Calculated properties

| compound | space group | method | computed bandgap [eV] |
|---|---|---|---|
| PbFeO(BO3) | Pnma | hybrid DFT (HSE06) | 3.5 |
| orthorhombic LuLa3S4F4 | Imm2 | hybrid DFT (HSE06) | 3.0 |